DFT results

Q: What does MACE-MPA-0 (machine-learned potential) give for Mg3Hg4S5Se2 (space group R3m)?
A: The volume of the conventional unit cell (hexagonal axes, Z = 3) is 1118 Å³ and the volume per atom is 26.62 Å³.